formula	space group	case	method	computed band gap [eV]	measured
NbRuSb half-Heusler	-	-	hybrid DFT (HSE06)	1.02	-
Sn3 Sr2 Zn1	#8	-	DFT (r2SCAN)	0.00	-
Be5Ga2N2S5	R3m	-	DFT (r2SCAN)	1.35	-
CaAuGa	C2/m	(110) surface, 7.8 Å film	hybrid DFT (HSE06)	0.00	-
Co1 Fe2 Ni3 Pt2	#47	-	DFT (r2SCAN)	0.00	-
Mo1 Pd1 V1 W1	#107	-	DFT (PBEsol)	0.00	-
Cd2 Cl9 Fe1 Rb3	#12	-	hybrid DFT (HSE06)	2.75	-
Ac4 Al3 Ni1 O12	#139	-	hybrid DFT (HSE06)	2.05	-
C5 Hf1 Nb2 Si2	#160	-	DFT (r2SCAN)	0.00	-
chalcopyrite CdSnP2	I-42d	-	HSEsol	1.20	band gap = 1.17 eV (chalcopyrite)
CsPaF6	R-3	-	hybrid DFT (HSE06)	6.73	-
Fe5 Sc1	#216	-	DFT (r2SCAN)	0.00	-
C12H14N4NiO6	#2	-	hybrid DFT (HSE06)	3.43	-
Ag1 Ba1 F1 Se1	#129	-	HSE06+D3	2.42	-
Cu1 Ga2 Ni1 Rh4	#123	-	DFT (r2SCAN)	0.00	-
awaruite (Ni3Fe)	-	-	TM	0.00	-
Cs1 Np1 Se3 Zn1	#63	-	r2SCAN+rVV10	0.90	-
NiAu4Zn2	I4/mmm	-	hybrid DFT (HSE06)	0.00	-
Sn2MnSe3S3	Cm	-	rVV10	0.00	-
KNbO3	Amm2	+1.12% shear strain between [001] and [100]	hybrid DFT (HSE06)	3.50	-
(11-20) Cd2 Cs1 K1 P2 surface	#164	d_slab = 6.6 Å	hybrid DFT (HSE06)	1.28	-
Pb2CdSSe2	I4mm	+1.6% biaxial strain in the (001) plane	DFT-LDA	0.00	-
Ag4 Cu1 F6	#128	-	r2SCAN+U	1.07	-
Mg1 Sb4 Sr4 Zn1	#8	-	GLLB-SC	1.42	-
ordered Ge0.5Si0.5	#166	-	hybrid DFT (HSE06)	0.94	Ge0.5Si0.5 (alloy, amorphous): optical gap = 1.43 eV (film, hydrogenated a-Si,Ge:H, about 50 at.% Ge, magnetron sputtered, Tauc plot)
C6H18N4O4	P21/c	-	hybrid DFT (HSE06)	7.02	-
Br8 K1 Mn2 Pb1	#147	-	hybrid DFT (HSE06)	0.13	-
ordered Mg0.5Cd0.5Te	#115	-	hybrid DFT (HSE06)	2.33	-
Ba1 Br5 Cu1	#15	-	hybrid DFT (HSE06)	0.63	-
O4 Pd1 Sr2	#139	-	hybrid DFT (HSE06)	0.00	-
Ba2FeO4	Pnma	-	hybrid DFT (HSE06)	2.46	-
Cd1 Li1 Na1 O4 Ti1	#82	biaxially strained by +3% in the (001) plane	hybrid DFT (HSE06)	4.41	-